DFT results

compound; space group; method; result
PtLiRbF6; P312; DFT (PBEsol); volume of the conventional unit cell (Z = 1) 149.1 Å³
BaAg2SnS4; I222; LAK; "unit cell volume (16 atoms) 427.7 Å³; volume per atom 26.73 Å³"
W2Nb; I4/mmm; PET-OMat-S (machine-learned potential); "cell volume V 100.8 Å³; number of atoms in the cell 6"
W4ZrHf; F-43m; HSE06 hybrid DFT; "unit cell volume 439.1 Å³; number of formula units Z 4"
NiCo2Fe3; P-3m1; DFT (PBEsol); "unit cell volume 65.68 Å³; number of atoms in the cell 6"
Zr2Hf2P; P-3m1; DFT-LDA; "cell volume V 101.1 Å³; number of atoms in the cell 5"
Bi2LiNaO6; R32; r2SCAN meta-GGA; "volume of the conventional unit cell (hexagonal axes) 378.2 Å³; number of formula units Z 3; volume per atom 12.61 Å³"
Mn; P4132; DFT-LDA; "unit cell volume (20 atoms) 204.5 Å³; volume per atom 10.23 Å³"